1. anti-CdI2-type ditantalum carbide: RPBE unit-cell volume 42.49 Å³, number of atoms in the cell 3